Calculated properties

tetragonal MoPaGaO6 (P42nm) was studied in DFT-r2SCAN, where its electron mass m* in the basal (ab) plane equals 11 m₀ and its electron mass parallel to the c-axis equals 15 m₀.
orthorhombic Ca2SiSe4 (Pnma) was studied in r2SCAN and r2SCAN+rVV10, where its εs equals 8.2.
the tetragonal SnNi2Ti2(1 0 0) surface (P42/mnm) (NM calculation) was studied in DFT-r2SCAN, where its work function Φ equals 3.85 eV.
tetragonal RbCs3N6Br2 (P4) (constrained to the Cs3RbN6I2 lattice) was studied in DFT-r2SCAN, where its wavenumber of the lowest-lying optical phonon at the Brillouin zone centre (negative if imaginary) equals 30.47 cm^-1, its average high-frequency dielectric constant equals 2.525, its zero-frequency electronic refractive index (directional average) equals 1.589 and its birefringence (ne − no) equals -0.092.
Within DFT-r2SCAN, orthorhombic MgLi2SbS4 (Imma) is found to have a density of states at the Fermi level with spin-orbit coupling of 0.25 per eV per atom.
Conduction-band electrons in monoclinic BeGeAsP (Cc) was studied in HSE06+SOC, where its S at carrier concentration 1e+18 cm⁻³ and T = 900 K equals -611 μV/K, its S at carrier concentration 1e+19 cm⁻³ and T = 900 K equals -415 μV/K, its S at carrier concentration 1e+20 cm⁻³ and T = 900 K equals -232 μV/K and its S at carrier concentration 1e+21 cm⁻³ and T = 900 K equals -112 μV/K.
orthorhombic Mn2CaO4 (Fddd) was studied in r2SCAN+U, where its average net Bader charge per Ca atom equals 1.60 e, its average net Bader charge per Mn atom equals 1.76 e and its average net Bader charge per O atom equals -1.28 e.
cubic Ag3SbO4 (P-43n) (under uniaxial strain of +1% in the [110] direction) was studied in DFT-PBEsol, where its wavenumber of the lowest-lying optical phonon at the Brillouin zone centre (negative if imaginary) equals -33.90 cm^-1.
Within DFT-r2SCAN, Sc4SnC2Bi (P-6m2) is found to have a bare Drude plasma energy of 4.43 eV, a smallest principal Drude plasma energy ħω_p of 1.06 eV, an energy of the lowest plasmon mode of 13.91 eV, a total solar absorptance of an opaque surface of 46 % and an energy width ΔE of the hyperbolic window of 0.19 eV.
Within DFT-HSE06, LiLa2TaO6 (P21/c) (at 12 GPa) is found to have a theoretical smallest direct gap of 5.653 eV.
sillenite Bi12GeO20 was studied in DFT-PBE, where its unit-cell edge length a equals 10.336 Å. Experimentally, it has a = 10.143 Å (cubic, single crystal).
triclinic VZnSF5 (P-1) was studied in r2SCAN+U, where its me* equals 7.30 m₀.